{"compound": "Pd3Cr", "space_group": "Pm-3m, No. 221", "method": "r²SCAN", "unit cell volume [Å³]": 58.91, "number of atoms in the cell": 4}
{"compound": "MgZn4O5", "space_group": "Immm", "method": "GGA-PBEsol", "unit cell volume [Å³]": 192.8, "number of formula units Z": 2}
{"compound": "CuAgCs2Cl6", "space_group": "I4/mmm, No. 139", "method": "HSE", "unit cell volume [Å³]": 589.8, "number of atoms in the cell": 20}
{"compound": "Zn5CdS4Se2", "space_group": "P3m1, No. 156", "method": "WC", "unit cell volume (Z = 1) [Å³]": 252.9}
{"compound": "Be21Zn6GeTe28", "space_group": "R3, No. 146", "method": "r²SCAN", "unit cell volume (hexagonal axes, Z = 3) [Å³]": 4091, "volume per atom [Å³]": 24.35}
{"compound": "Cd3AsClI2", "space_group": "Pm, No. 6", "method": "HSE", "unit cell volume (7 atoms) [Å³]": 253.7, "volume per atom [Å³]": 36.24}
{"compound": "AuNa3O3", "space_group": "P42/mnm, No. 136", "method": "r²SCAN", "unit cell volume (Z = 4) [Å³]": 394.8, "volume per atom [Å³]": 14.10}
{"compound": "ZnAuNiSr", "space_group": "R3m, No. 160", "method": "HSE", "unit cell volume (hexagonal axes, 12 atoms) [Å³]": 262.7}
{"compound": "Al2MnCr", "space_group": "P4/mmm, No. 123", "method": "HSEsol", "remark": "doubtful", "unit cell volume [Å³]": 59.36, "number of atoms in the cell": 4}
{"compound": "MoSr3O6", "space_group": "P21/c, No. 14", "method": "r²SCAN", "unit cell volume [Å³]": 293.8, "number of atoms in the cell": 20, "volume per atom [Å³]": 14.69}
{"compound": "RbCsFCl", "space_group": "P4mm, No. 99", "method": "vdW-DF-cx", "unit cell volume [Å³]": 134.4, "number of atoms in the cell": 4}
{"compound": "rhombohedral Sb", "space_group": "R-3m, No. 166", "method": "GGA-PBEsol", "unit cell volume (hexagonal axes, 6 atoms) [Å³]": 177.5}
{"compound": "TmBiPo3", "space_group": "R3m", "method": "r2SCAN+rVV10", "unit cell volume (hexagonal axes, Z = 3) [Å³]": 540.3, "volume per atom [Å³]": 36.02}
{"compound": "ZnMgO2", "space_group": "Cm, No. 8", "method": "SevenNet-0 (machine-learned potential)", "unit cell volume [Å³]": 394.1, "number of formula units Z": 8}
{"compound": "MnP-type RuAs", "method": "r2SCAN+rVV10", "unit cell volume (Z = 4) [Å³]": 120.6}
{"compound": "CsTaSe5", "space_group": "P21", "method": "r2SCAN+rVV10", "unit cell volume (Z = 2) [Å³]": 445.9}
{"compound": "GaAl4As4Sb", "space_group": "I-4m2", "method": "MS-PBEl", "unit cell volume (20 atoms) [Å³]": 491.9, "volume per atom [Å³]": 24.60}
{"compound": "rutile MgF2", "method": "LAK", "unit cell volume (Z = 2) [Å³]": 64.31, "volume per atom [Å³]": 10.72}
{"compound": "Ta3WSeTe7", "space_group": "Pm, No. 6", "method": "r2SCAN+rVV10", "unit cell volume [Å³]": 311.4, "number of atoms in the cell": 12}
{"compound": "orpiment (As2S3)", "space_group": "P21/c, No. 14", "method": "r²SCAN", "unit cell volume (Z = 4) [Å³]": 514.2}
{"compound": "Al4Ir5Hf", "space_group": "P4/mmm, No. 123", "method": "OFR2", "unit cell volume (10 atoms) [Å³]": 140.7}
{"compound": "W2TaS3Se3", "space_group": "Cm, No. 8", "method": "rVV10", "unit cell volume (18 atoms) [Å³]": 364.2}
{"compound": "wurtzite GaAs", "method": "r²SCAN", "unit cell volume (Z = 2) [Å³]": 90.98}
{"compound": "CuHg2GaS4", "space_group": "I-4", "method": "r²SCAN", "unit cell volume (16 atoms) [Å³]": 351.7}
{"compound": "KCd2MnO8H4", "space_group": "P-1, No. 2", "method": "r²SCAN", "unit cell volume [Å³]": 402.9, "number of formula units Z": 2}
{"compound": "La8P4Se3", "space_group": "C2/m", "method": "r2SCAN+rVV10", "unit cell volume (30 atoms) [Å³]": 880.8}
{"compound": "C18H10Cl2N2", "space_group": "P21/c, No. 14", "method": "r2SCAN+rVV10", "unit cell volume (Z = 2) [Å³]": 637.4, "volume per atom [Å³]": 9.960}
{"compound": "Ag3LiPt2H4", "space_group": "C2, No. 5", "method": "DFT-LDA", "unit cell volume (20 atoms) [Å³]": 214.6, "volume per atom [Å³]": 10.73}
{"compound": "CuTiMg2", "space_group": "I4/mmm, No. 139", "method": "HSE", "unit cell volume (Z = 4) [Å³]": 281.4}
{"compound": "Zr3TiIn2C2", "space_group": "P3m1", "method": "r²SCAN", "unit cell volume (8 atoms) [Å³]": 140.7, "volume per atom [Å³]": 17.58}
{"compound": "In3La", "space_group": "Pm-3m, No. 221", "method": "GGA-PBEsol", "unit cell volume (Z = 1) [Å³]": 104.2}
{"compound": "In", "space_group": "P6/mmm, No. 191", "method": "DFT-LDA", "unit cell volume (1 atom) [Å³]": 25.58, "volume per atom [Å³]": 25.58}